At the DFT (PBE) level, CsCl-type CoSi (Pm-3m) shows a unit-cell volume (2 atoms) of 21.78 Å³.
At the DFT (r2SCAN) level, Sc₃MnIn₂ (P4/mmm) (remark: doubtful) shows a unit cell volume (Z = 1) of 127.8 Å³ and a volume per atom of 21.30 Å³.
According to DFT (PBEsol), cubic antiperovskite Li₃OCl has a cell volume V of 56.47 Å³ and a number of formula units Z of 1.
According to DFT (PBEsol), MgTi₂Pt₂ (P4/mbm) has a cell volume of 165.1 Å³ and a number of atoms in the cell of 10.
At the DFT (LDA) level, Sc2Te3 (R-3m) shows a unit cell volume (hexagonal axes) of 411.1 Å³ and a number of atoms in the cell of 15.
According to DFT (LDA), ZnGa₃ (I4/mmm) has a cell volume of 130.5 Å³ and a number of formula units Z of 2.
According to PET-OMat-S (machine-learned potential), PbSi₃Sn₄ (Cm) has a unit cell volume of 493.1 Å³, a number of formula units Z of 2 and a volume per atom of 30.82 Å³.
At the DFT (PBEsol) level, double perovskite Sr₂CuWO₆ shows a unit cell volume of 244.6 Å³ and a number of formula units Z of 2.